{"compound": "AsCdPSi", "space_group": "#24", "method": "phonons at Γ and the response to a field (r2SCAN)", "zero-frequency dielectric constant ε(0) given to AMSET": 12.9, "effective polar phonon energy [meV]": 32}
{"compound": "AlCu2InSSe3", "space_group": "#1", "method": "phonons at Γ and the response to a field (r2SCAN)", "zero-frequency dielectric constant ε(0) given to AMSET": 10.5, "effective polar phonon energy [meV]": 30}
{"compound": "brownmillerite Sr2In2O5", "space_group": "Ima2", "method": "phonons at Γ and the response to a field (r2SCAN)", "zero-frequency dielectric constant ε(0) given to AMSET": 13.0, "effective polar phonon energy [meV]": 53}
{"compound": "HgBeTe2", "space_group": "I-42d", "method": "phonons at Γ and the response to a field (r2SCAN)", "zero-frequency dielectric constant ε(0) given to AMSET": 15.1, "effective polar phonon energy [meV]": 13}